Computed values

[r2SCAN+rVV10] Tm3NiAl3Si2 [P-62m] (remark: 4f moments left out): total magnetic moment per atom = 0.0 μB per atom
[r2SCAN] TiYN [P-42_1m, tetragonal] (remark: the magnetic order is undecided): total magnetic moment per atom = 0.1 μB per atom
[HSE06] Fe2La2O3S2 [I4/mmm, tetragonal], FM: total magnetic moment per atom = 0.9 μB per atom
[r2SCAN] CoNb [Pm-3m, cubic]: total magnetic moment per atom = 0.9 μB per atom
[r2SCANh] BaTiCN2F4 [C2/m, monoclinic]: total magnetic moment per atom = 0.0 μB per atom
[MS2] B19 PdTi: total magnetic moment per atom = 0.0 μB per atom
[PBE+D3] half-Heusler CoTiSb [F-43m, cubic]: total magnetic moment per atom = 0.0 μB per atom
[r2SCAN] Y7Pd2Te2 [Imm2]: total magnetic moment per atom = 0.1 μB per atom
[r2SCAN] Zr2NpBa3O9 [P-3m1, trigonal]: total magnetic moment per atom = 0.0 μB per atom
[r2SCAN+U] MoNbMg2O6 [R3, rhombohedral]: total magnetic moment per atom = 0.0 μB per atom
[r2SCAN+rVV10] Eu2GeSe4 [P2_1/m, monoclinic]: total magnetic moment per atom = 2.0 μB per atom
[r2SCAN] PdNi8 [I4/mmm, tetragonal]: total magnetic moment per atom = 0.7 μB per atom
[PBEsol+SOC] RuCoYGe2(100) surface [I-4m2, tetragonal], 4.0 Å thin film (remark: doubtful): total magnetic moment per atom = 0.2 μB per atom
[r2SCAN+U] Ni2La2O5 [C2/c, monoclinic]: total magnetic moment per atom = 0.0 μB per atom
[r2SCAN] AlPt9Mn2 [P4/mmm, tetragonal]: total magnetic moment per atom = 0.8 μB per atom
[r2SCAN+rVV10] GaZnAgS3 [Cm, monoclinic]: total magnetic moment per atom = 0.0 μB per atom
[r2SCAN] GeSi7C8 [Pmm2, orthorhombic]: total magnetic moment per atom = 0.0 μB per atom
[r2SCAN] Tl2Co5O10 [P-1]: total magnetic moment per atom = 0.0 μB per atom
[LDA+U] CoFCl [P2_1/m, monoclinic]: total magnetic moment per atom = 1.0 μB per atom
[LDA] FeSO4 [Pnma, orthorhombic] (remark: in its own antiferromagnetic order): total magnetic moment per atom = 0.0 μB per atom
[r2SCAN+rVV10] Mg4SnO5 [C2]: total magnetic moment per atom = 0.0 μB per atom
[r2SCAN+U] Ca3Mn(SO4)2(OH)6·3H2O [P63/mmc]: total magnetic moment per atom = 0.0 μB per atom
[r2SCAN] Mn4CoZnN2 [P-6m2]: total magnetic moment per atom = 0.0 μB per atom
[r2SCAN] Al2MoV3C2 [P6_3/mmc, hexagonal]: total magnetic moment per atom = 0.0 μB per atom